Calculated properties

| Compound | Space group | Functional | Result |
|---|---|---|---|
| rhombohedral Ta5W2 | No. 166 | DFT (r2SCAN) | unscreened Drude ħω_p 6.49 eV; smallest principal Drude plasma energy ħω_p 5.93 eV; fraction of incident sunlight absorbed by an opaque specimen 35 %; fraction of daylight transmitted by a 10-nm-thick film 26 %; mean imaginary part of the interband dielectric function from 800 to 2500 nm 37 |
| hexagonal Bi2TiZr6 | No. 189 | DFT (r2SCAN) | unscreened Drude ħω_p 1.40 eV; smallest principal Drude plasma energy ħω_p 1.32 eV; energy of the lowest-lying plasmon 16.25 eV; −ε1/ε2 at 633 nm 0.08; fraction of incident sunlight absorbed by an opaque specimen 44 %; fraction of daylight transmitted by a 10-nm-thick film 25 % |
| Pt4Cu3Al2 | P-3m1 | DFT (r2SCAN) | unscreened Drude ħω_p 5.78 eV; smallest principal Drude plasma energy ħω_p 4.08 eV; energy of the lowest-lying plasmon 20.41 eV; −ε1/ε2 at 633 nm 0.60; fraction of incident sunlight absorbed by an opaque specimen 35 %; fraction of daylight transmitted by a 10-nm-thick film 31 % |
| tetragonal Al3La2PdZn4 | No. 115 | DFT (r2SCAN) | unscreened Drude ħω_p 4.16 eV; smallest principal Drude plasma energy ħω_p 4.02 eV; energy of the lowest-lying plasmon 12.74 eV; −ε1/ε2 at 633 nm 0.28; fraction of incident sunlight absorbed by an opaque specimen 38 %; fraction of daylight transmitted by a 10-nm-thick film 24 % |
| trigonal CoCuSb2 | No. 164 | DFT (r2SCAN) | unscreened Drude ħω_p 5.39 eV; smallest principal Drude plasma energy ħω_p 4.21 eV; energy of the lowest-lying plasmon 16.96 eV; −ε1/ε2 at 633 nm 0.24; fraction of incident sunlight absorbed by an opaque specimen 40 %; fraction of daylight transmitted by a 10-nm-thick film 26 % |
| tetragonal Pd4SbSn3Sr2 | No. 115 | DFT (r2SCAN) | unscreened Drude ħω_p 4.48 eV; smallest principal Drude plasma energy ħω_p 2.61 eV; energy of the lowest-lying plasmon 11.59 eV; −ε1/ε2 at 633 nm 0.97; fraction of incident sunlight absorbed by an opaque specimen 35 %; fraction of daylight transmitted by a 10-nm-thick film 46 % |
| orthorhombic Mn6Ta5Ti | No. 65 | DFT (r2SCAN) | unscreened Drude ħω_p 4.71 eV; smallest principal Drude plasma energy ħω_p 4.59 eV; energy of the lowest-lying plasmon 22.26 eV; fraction of incident sunlight absorbed by an opaque specimen 44 %; fraction of daylight transmitted by a 10-nm-thick film 10 %; bandwidth of hyperbolic dispersion 0.00 eV |
| orthorhombic CuGe6Ho2 | No. 38 | DFT (r2SCAN) | unscreened Drude ħω_p 3.98 eV; smallest principal Drude plasma energy ħω_p 2.92 eV; energy of the lowest-lying plasmon 16.18 eV; −ε1/ε2 at 633 nm 0.23; fraction of incident sunlight absorbed by an opaque specimen 36 %; fraction of daylight transmitted by a 10-nm-thick film 20 % |
| tetragonal Ge4La2Pt3Ti | No. 115 | DFT (r2SCAN) | unscreened Drude ħω_p 3.06 eV; smallest principal Drude plasma energy ħω_p 1.02 eV; energy of the lowest-lying plasmon 15.21 eV; −ε1/ε2 at 633 nm 0.02; fraction of incident sunlight absorbed by an opaque specimen 46 %; fraction of daylight transmitted by a 10-nm-thick film 27 % |
| tetragonal ordered SrIn3.5Ga0.5 | No. 115 | DFT (r2SCAN) | unscreened Drude ħω_p 3.78 eV; smallest principal Drude plasma energy ħω_p 2.29 eV; energy of the lowest-lying plasmon 11.04 eV; −ε1/ε2 at 633 nm 0.00; fraction of incident sunlight absorbed by an opaque specimen 36 %; fraction of daylight transmitted by a 10-nm-thick film 16 % |
| tetragonal Bi2Hf4V | No. 140 | DFT (r2SCAN) | unscreened Drude ħω_p 2.18 eV; smallest principal Drude plasma energy ħω_p 1.44 eV; energy of the lowest-lying plasmon 15.91 eV; fraction of incident sunlight absorbed by an opaque specimen 49 %; fraction of daylight transmitted by a 10-nm-thick film 17 %; bandwidth of hyperbolic dispersion 0.00 eV |
| ZrV2B2 | I4/mmm | DFT (r2SCAN) | unscreened Drude ħω_p 4.91 eV; smallest principal Drude plasma energy ħω_p 4.68 eV; energy of the lowest-lying plasmon 20.25 eV; fraction of incident sunlight absorbed by an opaque specimen 42 %; fraction of daylight transmitted by a 10-nm-thick film 19 %; bandwidth of hyperbolic dispersion 0.00 eV |
| cubic CMg23Pr6 | No. 225 | DFT (r2SCAN) | unscreened Drude ħω_p 1.86 eV; energy of the lowest-lying plasmon 11.12 eV; −ε1/ε2 at 633 nm 0.39; fraction of incident sunlight absorbed by an opaque specimen 32 %; fraction of daylight transmitted by a 10-nm-thick film 20 %; mean imaginary part of the interband dielectric function from 800 to 2500 nm 59 |
| monoclinic Ag2CuSSe3Sn | No. 8 | r²SCAN+rVV10 | unscreened Drude ħω_p 2.29 eV; smallest principal Drude plasma energy ħω_p 2.16 eV; energy of the lowest-lying plasmon 1.34 eV; width Δ(ħω) of the transparency band above the plasmon 0.00 eV; fraction of incident sunlight absorbed by an opaque specimen 71 %; fraction of daylight transmitted by a 10-nm-thick film 65 % |
| rhombohedral AlGa2Pt4Y | No. 166 | DFT (r2SCAN) | unscreened Drude ħω_p 5.14 eV; smallest principal Drude plasma energy ħω_p 3.65 eV; energy of the lowest-lying plasmon 16.93 eV; −ε1/ε2 at 633 nm 0.47; fraction of incident sunlight absorbed by an opaque specimen 34 %; fraction of daylight transmitted by a 10-nm-thick film 26 % |
| tetragonal ordered Mg0.2Zn0.8Pt | No. 123 | DFT (r2SCAN) | unscreened Drude ħω_p 6.78 eV; energy of the lowest-lying plasmon 14.72 eV; −ε1/ε2 at 633 nm 0.41; fraction of incident sunlight absorbed by an opaque specimen 34 %; fraction of daylight transmitted by a 10-nm-thick film 30 %; bandwidth of hyperbolic dispersion 0.00 eV |
| tetragonal In7PdSr2 | No. 115 | DFT (r2SCAN) | unscreened Drude ħω_p 4.41 eV; smallest principal Drude plasma energy ħω_p 3.28 eV; energy of the lowest-lying plasmon 10.89 eV; −ε1/ε2 at 633 nm 0.17; fraction of incident sunlight absorbed by an opaque specimen 38 %; fraction of daylight transmitted by a 10-nm-thick film 19 % |
| rhombohedral Ca3Rh8Y | No. 160 | DFT (r2SCAN) | unscreened Drude ħω_p 4.58 eV; smallest principal Drude plasma energy ħω_p 4.50 eV; energy of the lowest-lying plasmon 9.89 eV; −ε1/ε2 at 633 nm 0.90; fraction of incident sunlight absorbed by an opaque specimen 31 %; fraction of daylight transmitted by a 10-nm-thick film 24 % |
| rhombohedral In2Sc3 | No. 166 | DFT (r2SCAN) | unscreened Drude ħω_p 3.23 eV; smallest principal Drude plasma energy ħω_p 2.95 eV; energy of the lowest-lying plasmon 12.98 eV; fraction of incident sunlight absorbed by an opaque specimen 47 %; fraction of daylight transmitted by a 10-nm-thick film 26 %; bandwidth of hyperbolic dispersion 0.00 eV |
| monoclinic Au2Bi2In2Rh | No. 12 | DFT (r2SCAN) | unscreened Drude ħω_p 4.43 eV; smallest principal Drude plasma energy ħω_p 3.72 eV; energy of the lowest-lying plasmon 10.30 eV; −ε1/ε2 at 633 nm 0.18; fraction of incident sunlight absorbed by an opaque specimen 34 %; fraction of daylight transmitted by a 10-nm-thick film 17 % |
| tetragonal BPd4Pt2Y2 | No. 139 | DFT (r2SCAN) | unscreened Drude ħω_p 3.21 eV; smallest principal Drude plasma energy ħω_p 2.74 eV; energy of the lowest-lying plasmon 12.00 eV; fraction of incident sunlight absorbed by an opaque specimen 45 %; fraction of daylight transmitted by a 10-nm-thick film 20 %; bandwidth of hyperbolic dispersion 0.00 eV |
| hexagonal Al3Pt2Y | No. 191 | DFT (r2SCAN) | unscreened Drude ħω_p 4.39 eV; smallest principal Drude plasma energy ħω_p 3.75 eV; energy of the lowest-lying plasmon 16.00 eV; −ε1/ε2 at 633 nm 0.56; fraction of incident sunlight absorbed by an opaque specimen 35 %; fraction of daylight transmitted by a 10-nm-thick film 34 % |
| Nb3Co4Ga2 | P-3m1 | DFT (r2SCAN) | unscreened Drude ħω_p 2.15 eV; smallest principal Drude plasma energy ħω_p 2.08 eV; energy of the lowest-lying plasmon 18.87 eV; fraction of incident sunlight absorbed by an opaque specimen 44 %; fraction of daylight transmitted by a 10-nm-thick film 13 %; bandwidth of hyperbolic dispersion 0.00 eV |
| rhombohedral As2Cu4Eu | No. 166 | DFT (r2SCAN) | unscreened Drude ħω_p 3.38 eV; energy of the lowest-lying plasmon 15.06 eV; fraction of incident sunlight absorbed by an opaque specimen 55 %; fraction of daylight transmitted by a 10-nm-thick film 27 %; bandwidth of hyperbolic dispersion 0.00 eV; mean imaginary part of the interband dielectric function from 800 to 2500 nm 14 |
| orthorhombic Pt2Rh | No. 63 | DFT (r2SCAN) | unscreened Drude ħω_p 7.52 eV; smallest principal Drude plasma energy ħω_p 7.09 eV; −ε1/ε2 at 633 nm 0.90; fraction of incident sunlight absorbed by an opaque specimen 21 %; fraction of daylight transmitted by a 10-nm-thick film 14 %; bandwidth of hyperbolic dispersion 0.00 eV |
| ScRuIrGa | Pmmm | DFT (r2SCAN) | unscreened Drude ħω_p 5.43 eV; smallest principal Drude plasma energy ħω_p 5.16 eV; energy of the lowest-lying plasmon 13.37 eV; fraction of incident sunlight absorbed by an opaque specimen 48 %; fraction of daylight transmitted by a 10-nm-thick film 28 %; bandwidth of hyperbolic dispersion 0.00 eV |
| tetragonal Ba2In3Mg5 | No. 115 | DFT (r2SCAN) | unscreened Drude ħω_p 4.16 eV; smallest principal Drude plasma energy ħω_p 3.09 eV; energy of the lowest-lying plasmon 10.00 eV; −ε1/ε2 at 633 nm 0.20; fraction of incident sunlight absorbed by an opaque specimen 39 %; fraction of daylight transmitted by a 10-nm-thick film 25 % |
| orthorhombic B4NiY | No. 65 | DFT (r2SCAN) | unscreened Drude ħω_p 3.60 eV; smallest principal Drude plasma energy ħω_p 3.03 eV; energy of the lowest-lying plasmon 19.08 eV; fraction of incident sunlight absorbed by an opaque specimen 53 %; fraction of daylight transmitted by a 10-nm-thick film 35 %; bandwidth of hyperbolic dispersion 0.00 eV |
| tetragonal Ba2Bi4In | No. 139 | r²SCAN+rVV10 | unscreened Drude ħω_p 5.45 eV; smallest principal Drude plasma energy ħω_p 1.93 eV; energy of the lowest-lying plasmon 10.32 eV; −ε1/ε2 at 633 nm 0.83; fraction of incident sunlight absorbed by an opaque specimen 30 %; fraction of daylight transmitted by a 10-nm-thick film 39 % |
| Y3CTe2 | Immm | r²SCAN+rVV10 | unscreened Drude ħω_p 3.23 eV; smallest principal Drude plasma energy ħω_p 1.88 eV; energy of the lowest-lying plasmon 1.16 eV; interband absorption edge 0.36 eV; width Δ(ħω) of the transparency band above the plasmon 0.33 eV; fraction of incident sunlight absorbed by an opaque specimen 65 % |
| orthorhombic CoMn6Ru | No. 65 | DFT (r2SCAN) | unscreened Drude ħω_p 3.05 eV; smallest principal Drude plasma energy ħω_p 2.76 eV; energy of the lowest-lying plasmon 13.19 eV; fraction of incident sunlight absorbed by an opaque specimen 44 %; fraction of daylight transmitted by a 10-nm-thick film 16 %; bandwidth of hyperbolic dispersion 0.00 eV |
| tetragonal BaPdRhSn2 | No. 119 | DFT (r2SCAN) | unscreened Drude ħω_p 4.51 eV; smallest principal Drude plasma energy ħω_p 3.88 eV; energy of the lowest-lying plasmon 11.20 eV; −ε1/ε2 at 633 nm 0.07; fraction of incident sunlight absorbed by an opaque specimen 46 %; fraction of daylight transmitted by a 10-nm-thick film 41 % |